First-principles data

DFT-r2SCAN run on Pd3Cu2Zn (P4/mmm, no. 123) finished: Zn quadrupolar coupling magnitude = 1.56 MHz, highest nuclear quadrupole resonance frequency of zinc = 0.467 MHz
DFT-r2SCAN run on BaScPd2 (P4/mmm) finished: Sc quadrupolar coupling magnitude = 13.7 MHz, highest nuclear quadrupole resonance frequency of scandium = 2.94 MHz, Vzz(Pd) = -1.16 ×10²¹ V/m², electric field gradient asymmetry η at the palladium nucleus = 0.00, Pd quadrupolar coupling magnitude = 18.6 MHz, highest nuclear quadrupole resonance frequency of palladium = 5.58 MHz
r2SCAN+U run on TiTa2O6 (P42/mnm, no. 136) finished: Ta quadrupolar coupling magnitude = 219 MHz, highest nuclear quadrupole resonance frequency of tantalum = 44.0 MHz
DFT-r2SCAN run on BaAu7Ge2 (Cmmm, no. 65) finished: Ge quadrupolar coupling magnitude = 12.2 MHz, highest nuclear quadrupole resonance frequency of germanium = 1.99 MHz
DFT-r2SCAN run on ZrZnSi (Pnma, no. 62) finished: Zn quadrupolar coupling magnitude = 8.27 MHz, highest nuclear quadrupole resonance frequency of zinc = 2.44 MHz, Vzz(Si) = 3.32 ×10²¹ V/m², electric field gradient asymmetry η at the silicon nucleus = 0.05
DFT-r2SCAN run on SrIrIn (C2/m, no. 12) finished: In quadrupolar coupling magnitude = 159 MHz, highest nuclear quadrupole resonance frequency of indium = 26.3 MHz
r2SCAN+rVV10 run on LuGaSe2 (R-3m, no. 166) finished: Ga quadrupolar coupling magnitude = 2.13 MHz, highest nuclear quadrupole resonance frequency of gallium = 1.07 MHz, Vzz(Se) = 2.82 ×10²¹ V/m², electric field gradient asymmetry η at the selenium nucleus = 0.00
DFT-r2SCAN run on CsK2BO3 (Pmmn, no. 59) finished: K quadrupolar coupling magnitude = 3.01 MHz, highest nuclear quadrupole resonance frequency of potassium = 1.61 MHz, Vzz(B) = 2.62 ×10²¹ V/m², electric field gradient asymmetry η at the boron nucleus = 0.09, B quadrupolar coupling magnitude = 2.57 MHz, highest nuclear quadrupole resonance frequency of boron = 1.29 MHz